Simulation summary

1. monoclinic Ba₂YTiO₅(OH) in Cm: r²SCAN net spin moment 0.00 Bohr magnetons per atom